Simulation summary

Q: What does DFT (r2SCAN) give for Ba₃Ge₄In₂ (space group No. 12)?
A: The Ba 5d contribution to N(E_F) in states per eV per Ba atom is 0.55, the In 5s contribution to N(E_F) in states per eV per In atom is 0.045, the In 5p contribution to N(E_F) in states per eV per In atom is 0.40, the Ge 4s contribution to N(E_F) in states per eV per Ge atom is 0.029 and the Ge 4p contribution to N(E_F) in states per eV per Ge atom is 0.26.

Task: estimate the DFT (r2SCAN) result for Nd2InGe2 (space group P4/mbm).
Answer: absorption cross section per unit volume of a small sphere in water from 400 to 700 nm 13 μm²/μm³ and absorption cross section per unit volume of a small sphere in water from 700 to 1350 nm 4.2 μm²/μm³

Task: estimate the DFT (r2SCAN) result for Ca₃O₁₂SrTi₄ (space group No. 6).
Answer: 44 component of the elastic stiffness tensor in Voigt notation 112 GPa, 55 component of the elastic stiffness tensor in Voigt notation 65.1 GPa, 66 component of the elastic stiffness tensor in Voigt notation 111 GPa, 15 component of the elastic stiffness tensor in Voigt notation 5.1 GPa, 25 component of the elastic stiffness tensor in Voigt notation 5.1 GPa and 35 component of the elastic stiffness tensor in Voigt notation 2.2 GPa

Q: What does DFT (r2SCAN) give for NaP₂S₆Yb (space group No. 2)?
A: The 5d-projected electron count per Yb site in the occupied bands is 1.8, the 4f-projected electron count per Yb site in the occupied bands is 13.3, the DOS-weighted average of E − E_F over occupied Yb 4f states is -1.51 eV, the 3p-projected electron count per P site in the occupied bands is 2.9, the 3p-projected electron count per S site in the occupied bands is 4.6 and the DOS-weighted average of E − E_F over occupied S 3p states is -2.18 eV.

Task: estimate the r2SCAN+rVV10 result for HO₄PSn (space group No. 14).
Answer: 44 component of the elastic stiffness tensor in Voigt notation 11.6 GPa, 55 component of the elastic stiffness tensor in Voigt notation 26.3 GPa, 66 component of the elastic stiffness tensor in Voigt notation 11.1 GPa, 15 component of the elastic stiffness tensor in Voigt notation 11.7 GPa, 25 component of the elastic stiffness tensor in Voigt notation 1.2 GPa and 35 component of the elastic stiffness tensor in Voigt notation 2.5 GPa

Task: estimate the hybrid DFT (HSE06) result for C₈H₁₂Br₄Se (space group No. 2).
Answer: calculated band-gap energy 3.37 eV

Q: What does DFT (r2SCAN) give for Fe₂Mn₃NiPt₂ (space group No. 25)?
A: The volume is 13.6 Å3/atom.

Task: estimate the HSE06+D3 result for Se-site Cl (3-fold site) in As₂SSe₂ (space group No. 12) (1 in 12).
Answer: lattice parameter b 3.625 Å, length of lattice vector c 9.525 Å, mean distance between the dopant and its 3 nearest neighbours 3.031 Å and relative change in volume per atom 1.080 %

Q: What does DFT (r2SCAN) give for Pt₆TiZn₅ (space group No. 12)?
A: The DOS(E_F) (with SOC) is 0.25 per eV per atom and the cohesion energy calculated with SO coupling is 4.27 eV atom⁻¹.

Q: What does DFT (r2SCAN) give for BaCu2Si2 (space group Cmcm)?
A: The interband contribution to ε_2 at 0.5 eV is 29, the interband contribution to ε_2 at 0.75 eV is 15, the interband contribution to ε_2 at 1 eV is 13, the interband contribution to ε_2 at 1.25 eV is 13, the interband contribution to ε_2 at 1.5 eV is 19 and the interband contribution to ε_2 at 2 eV is 14.

Q: What does r2SCAN+rVV10 give for Ti3NbS8 (space group R-3m)?
A: The 11 component of the elastic stiffness tensor in Voigt notation is 155 GPa, the 12 component of the elastic stiffness tensor in Voigt notation is 33.2 GPa, the 13 component of the elastic stiffness tensor in Voigt notation is 11.0 GPa, the 33 component of the elastic stiffness tensor in Voigt notation is 42.0 GPa, the 44 component of the elastic stiffness tensor in Voigt notation is 5.2 GPa and the 14 component of the elastic stiffness tensor in Voigt notation is 0.6 GPa.

Q: What does r2SCAN+rVV10 give for rock-salt HoS(100)/cubic MgAl₂O₄(110)?
A: The shortest nearest-neighbor distance across the interface is 2.16 Å and the interfacial dipole is -0.96 eV.

Q: What does r2SCAN+rVV10 give for PtGeS3 (space group C2/m)?
A: The maximum phonon wavenumber is 438 cm-1, the frequency of the uppermost LO branch as q → 0 is 434 cm-1, the mean vibrational frequency is 240 cm-1, the T_D derived from the average phonon frequency is 460 K, the largest frequency gap in the phonon band structure is 79 cm-1 and the phonon zero-point energy E_ZP is 44.6 meV/atom.

Task: estimate the r2SCAN+rVV10 result for Si₀.₆₉Al₀.₁₃Mg₀.₁B₀.₀₈O₁.₆₁N₀.₁₂ glass (remark: a learned potential made the glass).
Answer: mass density (ρ) 2.436 g/cm^3, modulus of elasticity in tension 82.612 GPa, ⟨CN_cation⟩ 4.005, mean bond length ⟨d⟩ 1.686 Å and formation energy relative to the pure elements -2.804 eV atom⁻¹

Q: What does GW (G₀W₀@PBE) give for anatase O₂Ti (-3% biaxial strain in the (001) plane, other dimensions held)?
A: The calculated direct band gap is 4.266 eV.
When unstrained O2Ti (anatase, I41/amd) is measured, the smallest direct gap is 3.5 eV.

Task: estimate the DFT (r2SCAN) result for CoIn₈Sc₂ (space group No. 123).
Answer: B_0 74 GPa

Task: estimate the r2SCAN+U result for Sr2Ca6Mn8O23 (space group Pmm2).
Answer: mean net atomic charge of Sr from Bader analysis 1.60 e, mean net atomic charge of Ca from Bader analysis 1.62 e, mean net atomic charge of Mn from Bader analysis 1.94 e and mean net atomic charge of O from Bader analysis -1.24 e

Task: estimate the r2SCAN+U result for AtNaNi₂O₆ (space group No. 146).
Answer: convex hull distance ΔE_hull 77 meV/atom, calculated density 6.36 g/cm^3 and E_form (SOC) -0.857 eV atom⁻¹

Q: What does r2SCAN+rVV10 give for HfTa2C (space group Cmmm)?
A: The calculated density is 14.44 g/cm^3, the energy relative to competing phases is 85 meV/atom, the cohesive energy of the solid is 8.27 eV atom⁻¹ and the electronic density of states at the Fermi level N(E_F) is 0.52 per eV per atom.

Task: estimate the DFT (r2SCAN) result for Al₃Pd₂Sc₂ (space group No. 12).
Answer: Pd quadrupolar coupling magnitude 68.4 MHz and highest pure quadrupole resonance frequency of palladium 18.4 MHz

Q: What does hybrid DFT (HSE06) give for Ni₉Sb₂Zn (space group No. 123) (remark: doubtful)?
A: The enthalpy of formation is -0.18 eV atom⁻¹.

Q: What does DFT (r2SCAN) give for AlCa₂Pd₂ (space group No. 15)?
A: The mean onsite force constant of the calcium atoms is 62 N/m, the mean onsite force constant of the palladium atoms is 86 N/m and the mean onsite force constant of the aluminum atoms is 100 N/m.

Task: estimate the DFT (r2SCAN) result for Cu₆IrRh (space group No. 123).
Answer: volume 12.2 Å3/atom

Q: What does r2SCAN+rVV10 give for Tl2Hg2PaI6 (space group C2/m)?
A: The n-type DOS effective mass is 13 mₑ, the effective conduction band density of states (300 K) is 1.2e+21 cm⁻³, the energy of the next same-spin conduction band above the lowest conduction band is 0.00 eV, the hole density-of-states effective mass is 18 mₑ, the effective density of states for holes at T = 300 K is 1.9e+21 cm⁻³ and the valence-band separation E_v1 − E_v2 within the VBM spin channel is 0.78 eV.

Task: estimate the DFT (r2SCAN) result for Y2Zn5Si (space group Cmcm).
Answer: G-modulus 59 GPa and modulus of elasticity in tension 146 GPa

Task: estimate the DFT (r2SCAN) result for H₂Ni₂Th (space group No. 191).
Answer: 11 component of the elastic stiffness tensor in Voigt notation 186 GPa, 12 component of the elastic stiffness tensor in Voigt notation 151 GPa, 13 component of the elastic stiffness tensor in Voigt notation 97.2 GPa, 33 component of the elastic stiffness tensor in Voigt notation 209 GPa and 44 component of the elastic stiffness tensor in Voigt notation 29.7 GPa

Q: What does DFT (r2SCAN) give for NaCl-type HoP(100)?
A: The ΔE_ads of undissociated NH₃ at the r²SCAN level is -0.87 eV.

Task: estimate the r2SCAN+U result for cubic double perovskite CrO₆ReSr₂.
Answer: reflectance at 450 nm 29 %, reflectance at 550 nm 18 %, reflectance at 633 nm 15 % and reflectance at 650 nm 14 %

Q: What does DFT (r2SCAN) give for AgSn2 (space group I4/mcm)?
A: The B_0 is 64 GPa.

Q: What does hybrid DFT (HSE06) give for Sc2Hf2O7 (space group C2/m)?
A: The calculated minimum direct band gap is 6.17 eV, the calculated E_g (with SOC) is 6.07 eV and the calculated direct band gap with SOC is 6.16 eV.

Task: estimate the r2SCAN+rVV10 result for PtSeTe (space group No. 156).
Answer: g(E_F) 0.30 per eV per atom

Q: What does r2SCAN with HSE06 band edges give for P-site C in BaP₂Si₂ (space group No. 105)?
A: The unpaired electron number in the q = 0 state is 1 and the unpaired electron number in the q = -1 state is 0.00.